Calculated properties

1. CdSnSe (P3m1): HISS unit-cell volume (3 atoms) 77.03 Å³
2. Cr1 Pr1 Se3 (Pm-3m): GGA-PBEsol cell volume V (5 atoms) 110.6 Å³, volume per atom 22.12 Å³
3. Ga2 O3 (P6<sub>3</sub>/mmc): GGA-PBEsol volume of the conventional unit cell (Z = 2) 102.8 Å³
4. Pd1 Pt3 (Pm-3m): EAM (force field) unit cell volume (Z = 1) 59.63 Å³
5. Cs2MgBr4 (Pnma): r2SCAN+rVV10 unit-cell volume (28 atoms) 1070 Å³, volume per atom 38.20 Å³
6. Cu1 In1 Y1 (P-62m): GGA-PBEsol unit cell volume 182.8 Å³, number of formula units Z 3
7. In1 Sc1 Se1 Te2 (R3m): rev-vdW-DF2 unit cell volume (hexagonal axes, 15 atoms) 429.6 Å³, volume per atom 28.64 Å³
8. Mg2 P2 Sr1 (I4/mmm): GGA-PBEsol unit cell volume (10 atoms) 219.7 Å³, volume per atom 21.97 Å³
9. MnP-type WP (Pnma): GGA-PBE conventional cell volume 117.6 Å³, number of atoms in the cell 8
10. Au1 Ba1 Ni1 P1 (P4/nmm): PET-MAD-S 1.6 (machine-learned potential) conventional cell volume (8 atoms) 173.6 Å³, volume per atom 21.70 Å³
11. F1 H2 K3 (I4/mmm): SevenNet-0 (machine-learned potential) unit-cell volume (12 atoms) 256.9 Å³, volume per atom 21.41 Å³
12. CdHgMg3Se5 (Imm2): GGA-PBE volume of the conventional unit cell 563.7 Å³, number of formula units Z 2
13. Cs2MoF6 (P-3m1): r2SCAN meta-GGA unit-cell volume (Z = 1) 170.1 Å³
14. Ba1 Sn2 Sr1 Zn2 (P-3m1): r2SCAN meta-GGA unit-cell volume (6 atoms) 179.3 Å³
15. ThCr2Si2-type BaCo2As2 (I4/mmm): GGA-PBE cell volume 200.2 Å³, number of formula units Z 2
16. Mn1 S2 (Pa-3): MACE-MPA-0 (machine-learned potential) unit cell volume 164.2 Å³, number of formula units Z 4
17. chalcopyrite CuTlTe<sub>2</sub>: GGA-PBEsol unit cell volume (Z = 4) 490.2 Å³
18. CmSiO4 (I41/amd): r2SCAN meta-GGA volume of the unit cell (24 atoms) 307.0 Å³, volume per atom 12.79 Å³
19. Br4 P2 Pd1 (Immm): rev-vdW-DF2 volume of the conventional unit cell 489.7 Å³, number of formula units Z 2
20. rock-salt NaF (Fm-3m): AM05 cell volume 103.6 Å³, number of formula units Z 4, volume per atom 12.95 Å³
21. Li1 Mg1 Nb3 O6 (P6<sub>3</sub>22): r2SCAN meta-GGA unit cell volume (22 atoms) 231.7 Å³
22. half-Heusler ZrNiSn (F-43m): WC volume of the unit cell (12 atoms) 223.8 Å³
23. BaSrHfZrO6 (P42/m): GGA-PBEsol volume of the conventional unit cell 281.3 Å³, number of atoms in the cell 20
24. Ba4 Bi1 O8 Sb1 (Cmmm): r2SCAN meta-GGA cell volume (Z = 2) 495.6 Å³